First-principles data

Crystal, Symmetry, Theory, Result
ZrVSe2, No. 164, r²SCAN, mass density 6.49 g cm⁻³; E_coh 5.04 eV/atom; DOS(EF) 0.481 per eV per atom
MoPN, No. 36, r²SCAN, net magnetization 0.00 μB/atom